## hexagonal PdCo₃ (space group P6₃/mmc)
r2SCAN results
net magnetization: 1.5 Bohr magnetons per atom

## Co5Pd4Ni (space group P3m1), -2% uniaxial strain along [1-100]
PBEsol results
remark: doubtful
net magnetization: 1.1 Bohr magnetons per atom

## trigonal InGeSe₃ (space group P3̄1m)
vdW-DF3-opt2 results
net magnetization: 0.0 Bohr magnetons per atom

## monoclinic Sc₄SbSeBr₄ (space group P2/c)
r2SCAN results
net magnetization: 0.0 Bohr magnetons per atom

## tetragonal Rh₂MnZr (space group P4/mmm)
r2SCAN results
net magnetization: 1.2 Bohr magnetons per atom

## orthorhombic Ni₃Pd₃Pt₂ (space group Pmmm), in the unit cell of Fe₂Pd₃Ni₃
PBEsol results
net magnetization: 0.4 Bohr magnetons per atom

## tetragonal Sn₂Al₄IrCe (space group P4/mmm)
PBEsol results
net magnetization: 0.1 Bohr magnetons per atom

## KMnOSe (space group P4/nmm)
PBEsol results
remark: not the ground state
net magnetization: 1.0 Bohr magnetons per atom

## rhombohedral MnMgI₄ (space group R3̄m)
r2SCAN+U+rVV10 results
net magnetization: 0.8 Bohr magnetons per atom

## trigonal MgPbRbCl₆ (space group P3̄1c)
r2SCAN+rVV10 results
net magnetization: 0.0 Bohr magnetons per atom

## orthorhombic Li₂Ce₂O₂TeS (space group Imma)
HSEsol results
net magnetization: 0.2 Bohr magnetons per atom

## orthorhombic AuCu₉Ca₂ (space group Imm2)
r2SCAN results
net magnetization: 0.0 Bohr magnetons per atom